Computed values

Calculations on LaIr3GeSi (space group P-6m2) with PET-OMat-S (machine-learned potential) yield a volume of the conventional unit cell of 105.3 Å³ and a number of formula units Z of 1.

Calculations on In10AlGaN12 (space group I-42m) with PBEsol yield a volume of the conventional unit cell (Z = 2) of 703.4 Å³.

With vdW-DF-cx, we obtain for spinel cadmium chromite (space group Fd-3m) a cell volume V (56 atoms) of 632.2 Å³ and a volume per atom of 11.29 Å³.

Calculations on BaPb2Te3 (space group P-3m1) with SCAN+rVV10 yield a unit cell volume (6 atoms) of 222.3 Å³.

With PBE, we obtain for SnGeSe2 (space group P4/mmm) a unit-cell volume (4 atoms) of 102.5 Å³.

Calculations on MgZn3O4 (space group Pmm2) with rigid-ion Morse (force field) yield a volume of the unit cell of 94.15 Å³ and a number of formula units Z of 1.

With rVV10, we obtain for CH3N3O2S (space group P-1) a unit cell volume (Z = 2) of 223.3 Å³.

Calculations on Hf2TiSe2S4 (space group R-3m) with r2SCAN yield a unit cell volume (hexagonal axes, 27 atoms) of 640.7 Å³.

With r²SCAN+D4, we obtain for Cs2SrI3Cl (space group Immm) a conventional cell volume of 700.1 Å³ and a number of atoms in the cell of 14.

Calculations on gadolinium orthoferrite (GdFeO3) with optB86b-vdW yield a conventional cell volume (Z = 4) of 228.8 Å³.

Calculations on La2YScO6 (space group P-6m2) with AM05 yield a unit cell volume of 194.2 Å³, a number of formula units Z of 1 and a volume per atom of 19.42 Å³.

With MS-B86bl, we obtain for Ta4N3 (space group I4/mmm) a unit cell volume of 164.3 Å³ and a number of atoms in the cell of 14.

With SCAN+rVV10, we obtain for Pt2CoAl3 (space group P4/mmm) a unit cell volume (Z = 1) of 77.39 Å³.

With r²SCAN+SOC, we obtain for Y3ScGeBiS2 (space group Pm) a unit cell volume (8 atoms) of 191.9 Å³.

With PBEsol, we obtain for Rb2KAsCl3F3 (space group Fmm2) a volume of the conventional unit cell (40 atoms) of 991.5 Å³.

With PBEsol, we obtain for rock-salt cadmium sulfide a cell volume V (8 atoms) of 157.2 Å³.

With PBEsol, we obtain for Ir2Sn3 (space group C2/c) a unit cell volume of 427.0 Å³ and a number of formula units Z of 4.

Calculations on Ba3Nb2ZrO9 (space group P-3m1) with SevenNet-0 (machine-learned potential) yield a cell volume V of 220.1 Å³ and a number of atoms in the cell of 15.

With PBE+D3(BJ), we obtain for Nb2Pt2SSe7 (space group Pm) a cell volume of 243.8 Å³ and a number of atoms in the cell of 12.

With r2SCAN, we obtain for TbMgSn (space group I4/mmm) a volume of the unit cell (Z = 4) of 307.4 Å³.

Calculations on In3GaBi4 (space group P-43m) with LDA yield a unit-cell volume of 281.8 Å³ and a number of atoms in the cell of 8.

With r²SCAN+U+rVV10, we obtain for CoWO3(SeO4) (space group Pbcm) a unit cell volume (40 atoms) of 510.4 Å³.

With r²SCAN+rVV10, we obtain for Sc3HgN (space group Pm-3m) a unit cell volume (5 atoms) of 85.80 Å³.

With r2SCAN, we obtain for aluminum nitride (AlN) (space group P6_3mc) a conventional cell volume (Z = 12) of 368.9 Å³.

Calculations on Pb2Te3 (space group C2/c) with r²SCAN+rVV10 yield a cell volume V (20 atoms) of 684.2 Å³.

With r²SCAN+rVV10, we obtain for Zn4Se3S (space group Pmm2) a unit cell volume of 173.0 Å³ and a number of formula units Z of 1.

With r2SCAN, we obtain for NaSrAlTeO6 (space group I-4) a unit cell volume (20 atoms) of 221.6 Å³ and a volume per atom of 11.08 Å³.

Calculations on GaAl2PAs2 (space group Imm2) with PET-OMAD-S (machine-learned potential) yield a unit cell volume of 263.5 Å³, a number of formula units Z of 2 and a volume per atom of 21.96 Å³.

Calculations on La3As4 (space group I-43d) with r2SCAN yield a cell volume V of 746.5 Å³ and a number of formula units Z of 4.

With PBE, we obtain for Mn3Al9P (space group P6_3/mmc) a cell volume of 364.8 Å³ and a number of atoms in the cell of 26.

Calculations on rubidium lead fluoride (RbPbF3) (space group R3c) with HSE06 yield a unit cell volume (hexagonal axes, 30 atoms) of 642.9 Å³ and a volume per atom of 21.43 Å³.

With r²SCAN+rVV10, we obtain for RbTlCaI4 (space group I4mm) a volume of the conventional unit cell of 642.6 Å³ and a number of atoms in the cell of 14.